Calculated properties

r2SCAN meta-GGA run on tetragonal MgLiBN₂ (No. 119) finished: cell volume (Z = 2) = 125.6 Å³, volume per atom = 12.56 Å³
AM05 run on yuanjiangite (SnAu) finished: volume of the conventional unit cell = 91.21 Å³, number of formula units Z = 2
r2SCAN meta-GGA run on hexagonal WTiC₂ (No. 194) finished: cell volume (Z = 12) = 490.1 Å³
r2SCAN meta-GGA run on trigonal VWSi₂C₄ (No. 156) finished: unit cell volume (Z = 1) = 89.70 Å³
PBE0 run on antifluorite potassium telluride finished: unit cell volume (12 atoms) = 548.5 Å³
GGA-PBEsol run on 2H delafossite copper aluminum oxide finished: conventional cell volume = 79.98 Å³, number of atoms in the cell = 8
PET-OMat-S (machine-learned potential) run on rhombohedral HfCaSb₂ (No. 166) finished: volume of the conventional unit cell (hexagonal axes) = 337.4 Å³, number of atoms in the cell = 12
r2SCAN meta-GGA run on tetragonal CuAg₉ (No. 123) finished: unit cell volume (Z = 1) = 167.1 Å³
GGA-PBEsol run on tetragonal GaSr₂Ba (No. 123) finished: cell volume V = 162.5 Å³, number of atoms in the cell = 4
MS2 run on 1T-platinum disulfide finished: volume of the conventional unit cell (3 atoms) = 63.90 Å³, volume per atom = 21.30 Å³
GGA-PBEsol run on orthorhombic GaTi₂Hf (No. 47) finished: unit cell volume = 68.09 Å³, number of atoms in the cell = 4
r2SCAN+rVV10 run on rhombohedral InSb₃S₆ (No. 160) finished: unit-cell volume (hexagonal axes, 30 atoms) = 715.8 Å³
r2SCAN meta-GGA run on tetragonal Zn₂Zr₅ (No. 139) finished: unit cell volume = 290.9 Å³, number of atoms in the cell = 14, volume per atom = 20.78 Å³
r2SCAN meta-GGA run on tetragonal InScYb₂O (No. 123) finished: cell volume V = 101.0 Å³, number of atoms in the cell = 5
r2SCAN+D3(BJ) run on trigonal Cd₂SeTe (No. 156) finished: unit cell volume = 125.7 Å³, number of atoms in the cell = 4, volume per atom = 31.43 Å³
PET-MAD-S 1.6 (machine-learned potential) run on hexagonal Cd₄MgO₅ (No. 186) finished: unit cell volume = 307.5 Å³, number of atoms in the cell = 20
r2SCAN+D3(BJ)+SOC run on orthorhombic Ga₄NP₂As (No. 25) finished: volume of the unit cell (Z = 1) = 144.1 Å³
GGA-PBEsol run on orthorhombic ZnMgTe₂ (No. 62) finished: unit-cell volume = 571.3 Å³, number of formula units Z = 4
r2SCAN meta-GGA run on orthorhombic InAl₃Si₂O₁₀ (No. 34) finished: cell volume V = 369.9 Å³, number of atoms in the cell = 32
DFT-LDA run on trigonal InBN₂ (No. 156) finished: unit-cell volume (4 atoms) = 40.57 Å³
r2SCAN+D3(BJ) run on hexagonal AlNb₄C₂As (No. 187) finished: cell volume (8 atoms) = 114.5 Å³
r2SCAN meta-GGA run on π-phase Al₉FeMg₃Si₅ finished: unit-cell volume (Z = 1) = 294.5 Å³
AM05 run on ferroelectric lithium tantalate finished: unit cell volume (hexagonal axes) = 317.7 Å³, number of atoms in the cell = 30
HSE06 hybrid DFT run on ramsdellite-type titanium dioxide finished: unit cell volume = 136.2 Å³, number of atoms in the cell = 12
r2SCAN meta-GGA run on garnet W₂Nd₃Li₃O₁₂ finished: cell volume (160 atoms) = 1947 Å³, volume per atom = 12.17 Å³
EAM (force field) run on orthorhombic CuCo₆Ti₅ (No. 71) (remark: doubtful: it relaxed to a cell whose proportions differ from the given one's by over 8%) finished: unit cell volume = 329.9 Å³, number of atoms in the cell = 24
HSE06 hybrid DFT run on orthorhombic In₃Zn₃La₃EuCa₂ (No. 44) finished: conventional cell volume = 693.0 Å³, number of formula units Z = 2
GGA-PBEsol run on Rb2CrCl4 (I4/mmm) finished: unit-cell volume = 386.8 Å³, number of formula units Z = 2, volume per atom = 27.63 Å³
r2SCAN+rVV10 run on Rb4CdBr6 (R-3c) finished: unit cell volume (hexagonal axes) = 2340 Å³, number of formula units Z = 6, volume per atom = 35.46 Å³
GGA-PBE run on hexagonal Sn₃Pt₂IrU₃ (No. 189) finished: conventional cell volume = 197.6 Å³, number of atoms in the cell = 9
GGA-PBE run on rhombohedral Ru₄Ge₃Sn (No. 146) finished: volume of the conventional unit cell (hexagonal axes) = 369.0 Å³, number of atoms in the cell = 24, volume per atom = 15.37 Å³
DFT-LDA run on MgTaRuCu (F-43m) finished: cell volume V (Z = 4) = 230.2 Å³